Simulation summary

| formula | space group | system | functional | remark | result |
|---|---|---|---|---|---|
| orthorhombic CaAg5In | Pnma | (301)-oriented surface | r²SCAN | - | work function 3.83 eV |
| monoclinic Cu7Sn3 | C2/m | -1.5% [001] uniaxial strain | HSE | - | density of states within about 0.2 eV of the Fermi level 0.250 states/eV per atom |
| rhombohedral Sc6VO12 | R-3 | - | r²SCAN | - | site moments (V) -0.06 μB |
| tetragonal Ti2Co4GeAl | P4/mmm | - | SCAN | doubtful: it includes the strain energy of another functional's geometry | formation energy -0.55 eV per atom |
| orthorhombic V3Cr2B6 | Cmmm | - | r²SCAN | - | absorption of a small sphere in water (400 to 700 nm) 14 μm²/μm³; absorption of a small sphere in water (700 to 1350 nm) 5.3 μm²/μm³ |
| tetragonal Sr2FeO2F2 | I4/mmm | -2.4% [110] uniaxial strain | PET-OMat-S (machine-learned potential) | without LO-TO splitting | highest zone-center phonon 521 cm⁻¹ |
| monoclinic Pb5Sn5Se9S | Cm | - | vdW-DF3-opt2 | - | density 7.15 g/cm³ |
| orthorhombic PdSn3 | Cmce | - | r²SCAN | - | nearest neighbours (Pd–Sn) 2.81 Å |
| Im-3m cesium(110) on a Pm-3m lanthanum aluminate (110) substrate | - | - | r²SCAN+rVV10 | - | shortest distance across 2.85 Å; interface dipole -0.65 eV |
| YPdAuZn | R3m | - | r²SCAN | - | width of hyperbolic range 0.00 eV; mean interband ε2 from 800 to 2500 nm 29 |
| a-O-La-Si (18.2 at.% La and 18.2 at.% Si, balance O) | - | C dopant on an O site, site average | r²SCAN | the same calculation in HSE06 failed its lab check; a learned potential made the glass | transition level above valence band (+2/-1) 2.16 eV |
| tetragonal NbV3O10 | P-4m2 | p-type conduction | r²SCAN+SOC | - | highest power factor over relaxation time (300 K) 6.2 ×10¹⁰ W/(m K² s); highest power factor over relaxation time (600 K) 14 ×10¹⁰ W/(m K² s); highest power factor over relaxation time (900 K) 20 ×10¹⁰ W/(m K² s) |